Calculated properties

optB86b-vdW gives TaCo₄Ag (F-43m, No. 216) a D(E) averaged from about 0.4 eV below to about 0.4 eV above EF of 1.339 states/eV per atom, a spin polarization near the Fermi level of -47.38 % and a maximum site-projected spin moment of 0.891 μ_B. r²SCAN gives Ba₂CaBi₂CuF₁₄ (C2/c, No. 15) a Js of 0.037 T. r²SCAN predicts that Sr₂SmCu₂TaO₈ (P4/mmm, No. 123) (remark: 4f levels left out; 4f moments left out) has a rate of change of the band gap with pressure of 7.2 meV/GPa, a calculated slope of Eg versus the natural logarithm of volume of -1.03 eV, a calculated direct-gap volume deformation potential aV of 0.45 eV, a d ln μ/d ln V of the magnetic moment μ of 0.32 and a bulk modulus B of 143 GPa. r²SCAN predicts that Rb₂Al₂Si₃O₁₀ (Fdd2, No. 43) has an rms vibrational amplitude of rubidium along a single axis at T = 298 K of 0.177 angstrom, an rms vibrational amplitude of aluminum along a single axis at T = 298 K of 0.088 angstrom, an rms vibrational amplitude of silicon along a single axis at T = 298 K of 0.087 angstrom and an rms vibrational amplitude of oxygen along a single axis at T = 298 K of 0.118 angstrom. r2SCAN with HSE06 band edges gives a H interstitial defect in ordered Mg₀.₂₅Zn₀.₇₅S (I-42m, No. 121) (under the most favorable growth conditions for the defect) a defect formation energy E^f for a mid-gap Fermi level of 1.97 eV. r2SCAN+D3(BJ) gives Li2SnI6 (R-3) a minimum optical phonon frequency ω_min at the Γ point (imaginary modes negative) of 50.95 1/cm. r2SCAN+rVV10 predicts that ScIn₂Se₄ (R-3m, No. 166) has a free-carrier plasma energy without interband screening of 2.36 eV, a ħω of the lowest plasmon of 15.48 eV, an αs (opaque sample) of 75 %, a visible transmittance T_vis at a film thickness of 10 nm of 84 %, a width of the hyperbolic frequency range of 0.00 eV and an interband ε2 averaged over 800–2500 nm of 2.4. HSE gives KAcZn₂H₈ (P-3, No. 147) a calculated min. direct gap of 4.17 eV, a bandgap calculated with spin–orbit coupling (SOC) of 4.06 eV and a calculated lowest direct bandgap including spin-orbit interaction of 4.06 eV.